Simulation summary

| Compound | Symmetry | Method | Result |
|---|---|---|---|
| LaPdP | P63/mmc | HSE06 | unit cell volume 125.6 Å³; number of formula units Z 2 |
| Al3P2As | I-4m2 | WC | unit cell volume 255.3 Å³; number of atoms in the cell 12 |
| Mg2GaAl3O8 | R3m | MACE-MPA-0 (machine-learned potential) | unit cell volume (hexagonal axes, 42 atoms) 414.3 Å³ |
| ordered Mg0.25Cd0.75Te | Amm2 | r2SCAN | unit cell volume 557.7 Å³; number of atoms in the cell 16 |
| ScMoSbO6 | Cmmm | r2SCAN+rVV10 | unit cell volume 418.7 Å³; number of atoms in the cell 36 |
| vulcanite CuTe | - | BLYP | unit cell volume (Z = 2) 208.4 Å³; volume per atom 52.09 Å³ |
| zinc-blende GaN | F-43m | Tersoff (force field) | unit cell volume 91.03 Å³; number of formula units Z 4 |
| ThZnSbN | P4/nmm | r2SCAN | unit cell volume (8 atoms) 169.7 Å³ |
| ScCu2 | I4/mmm | vdW-DF-cx | unit cell volume 88.02 Å³; number of atoms in the cell 6 |
| Mn3IrGe | P212121 | PBE | unit cell volume 282.6 Å³; number of atoms in the cell 20 |
| HfZrO4 | P21/c | PBE | unit cell volume 154.6 Å³; number of atoms in the cell 12 |
| Li2CoO2 | P-3m1 | HSE06 | unit cell volume (5 atoms) 42.50 Å³ |